trigonal LuCuP2Se6 in No. 163 was studied in PET-OMAD-S+D3(BJ) (machine-learned potential), where its lowest zone-centre optic mode frequency (negative when imaginary) equals -62.41 cm^-1.
Within MACE-MPA-0 (machine-learned potential), trigonal SrRuTeO6 in No. 149 (external pressure of 20 GPa) is found to have a lowest zone-centre optic mode frequency (negative when imaginary) of 65.61 cm^-1.
La2O2Se in P-3m1 was studied in GGA-PBEsol, where its lowest zone-centre optic mode frequency (negative when imaginary) equals 104.6 cm^-1, its average lattice thermal conductivity at 300 K equals 10.77 W/(m K), its κ_lat ⊥ c at 300 K equals 11.46 W/(m K), its phonon thermal conductivity along the c-axis at 300 K equals 9.409 W/(m K) and its average lattice thermal conductivity of the isotopically pure crystal at 300 K equals 11.00 W/(m K).
Within rVV10, trigonal In5GaSe3S3 in No. 156 (under biaxial strain of +1.5% in the (0001) plane) is found to have a lowest zone-centre optic mode frequency (negative when imaginary) of 17.05 cm^-1.
monoclinic CdAlSiN3 in No. 4 was studied in HSEsol, where its lowest zone-centre optic mode frequency (negative when imaginary) equals 117.3 cm^-1.
Within SevenNet-0 (machine-learned potential), monoclinic Na2Li2PtO4 in No. 12 is found to have a lowest zone-centre optic mode frequency (negative when imaginary) of 142.0 cm^-1.
tetragonal AgGaGeS4 in No. 82 was studied in GGA-PBEsol, where its lowest zone-centre optic mode frequency (negative when imaginary) equals 61.10 cm^-1, its ε_∞ (isotropic average) equals 6.811 and its polarization-averaged long-wavelength refractive index equals 2.610.
Within r²SCAN, monoclinic PtCo4Pd in No. 10 is found to have a lowest zone-centre optic mode frequency (negative when imaginary) of 56.72 cm^-1.
monoclinic Bi6S2Se2Te5 in No. 12 was studied in r2SCAN+D3(BJ), where its lowest zone-centre optic mode frequency (negative when imaginary) equals 35.02 cm^-1.
Within DFT-LDA, trigonal CaCu2Se2 in No. 164 is found to have a lowest zone-centre optic mode frequency (negative when imaginary) of 54.68 cm^-1.
Within HSE03, LaIrGa5 in P4/mmm is found to have a lowest zone-centre optic mode frequency (negative when imaginary) of 73.24 cm^-1.
Within SevenNet-l3i5+D3(BJ) (machine-learned potential), tetragonal KN3 in No. 123 is found to have a lowest zone-centre optic mode frequency (negative when imaginary) of 78.49 cm^-1.